Computed values

DFT (r2SCAN) gives Mn2RuGe in I-4m2 a mean energy for a set of vacant lattice sites of 1.24 eV.